When rhombohedral In₃Al₂As₄Sb [R3m] is calculated with DFT-r2SCAN, the ΔHf is -0.4 eV/atom.

We ran DFT-r2SCAN on Ni8ZnGe2 [C2/m] and found that its shortest Ni–Ge bond length is 2.31 Å and its shortest Ni–Zn bond length is 2.43 Å.

When rhombohedral Sr-Ni-Au-Ga compound SrNiAuGa [R3m] is calculated with r2SCAN+rVV10, the DOS within ~0.2 eV of EF is 0.499 states/eV per atom and the avg. Fermi velocity vF is 6.339 10⁵ m/s.

When orthorhombic KSb(NO₃)F₃ [Pbca] is calculated with DFT-HSE06, the calculated band gap is 4.8 eV.

When triclinic C₁₂H₉NO₄ [P1̄] is calculated with r2SCAN+rVV10 shifted to the HSE06 gap, the refractive index for 589 nm light polarised at an angle of 23° to the b-axis is 1.56, the index of refraction at 589 nm along a principal axis tilted 42° from a is 1.94 and the refractive index at 589 nm at 27° to the c axis is 2.00.

When VNi5Ga4 [P4/mmm] is calculated with DFT-r2SCAN, the electric field gradient Vzz at V is 1.60 ×10²¹ V/m², the EFG asymmetry parameter η at the V site is 0.00, the magnitude of the V quadrupole coupling constant is 2.02 MHz and the highest V NQR frequency is 0.432 MHz.

We ran DFT-r2SCAN on trigonal NaTlF₄ (sodium thallium fluoride) [P3₁21] and found that its mean atoms-in-molecules (AIM) basin volume for Na is 8.2 Å^3, its mean atoms-in-molecules (AIM) basin volume for Tl is 14.3 Å^3 and its mean atoms-in-molecules (AIM) basin volume for F is 14.2 Å^3.

When monoclinic Li₃Mn₂CrO₆ (lithium manganese chromium oxide) [C2/m] is calculated with r2SCAN+U, the energy above hull (E_hull) is 43 meV per atom and the density is 4.30 g/cc.

We ran DFT-r2SCAN on tetragonal Ni-Pd-Pt compound Ni₉Pd₂Pt [P4/mmm] and found that its distance between nearest nickel atoms is 2.55 Å, its shortest Ni–Pd bond length is 2.55 Å and its shortest Ni–Pt bond length is 2.56 Å.

We ran DFT-HSE06 on the (101) surface plane of tetragonal Ba₂Cu₂CoO₂S₂ [I4/mmm] (S termination above Cu, from the bulk band edges) and found that its E_vac − E_VBM is 4.1 eV.

We ran DFT-r2SCAN on monoclinic SbInO₃ [Cm] and found that its volume per atom is 16 Å^3/atom.

When the (110) surface plane of cubic Li-Ag-Sn compound Li₂AgSn [F4̄3m] is calculated with DFT-r2SCAN (remark: on (110), nearest to Ag and Li), the r2SCAN dissociative adsorption energy of CO₂ (adjacent fragments) is -0.55 eV.

When orthorhombic K₂BeS₂ (potassium beryllium sulfide) [Ibam] is calculated with DFT-r2SCAN, the r²SCAN bandgap excluding SOC is 3.84 eV.

We ran r2SCAN+SOC on p-type transport in thenardite (Na₂SO₄) [Fddd] (remark: The holes are so heavy that they may hop rather than move in bands, which the calculation assumes) and found that its S (300 K, doping 1e+18 cm⁻³) is 780 μV/K, its S (300 K, doping 1e+19 cm⁻³) is 582 μV/K, its S (300 K, doping 1e+20 cm⁻³) is 384 μV/K and its S (300 K, doping 1e+21 cm⁻³) is 185 μV/K.

We ran DFT-PBEsol on tetragonal Ba-Sr-Na compound Ba₂SrNa [P4mm] and found that its DOS within ~0.2 eV of EF is 1.351 states/eV per atom, its avg. Fermi velocity vF is 2.204 10⁵ m/s, its isotropic shear modulus μ (Hill approximation) is 4.98 GPa, its aggregate Young's modulus Y (VRH) is 12.70 GPa, its C11 is 15.26 GPa and its C12 is 4.23 GPa.

When silver incorporated on the gallium sublattice in GaSb (gallium antimonide) (3.7% Ag doping) is calculated with r2SCAN+D3(BJ) (remark: doubtful: the moment doesn't fit the electron count, so bands are partly filled on this k-mesh), the total spin moment ms of the cell is 0.750 μB and the maximum site-projected spin moment is 0.059 μB.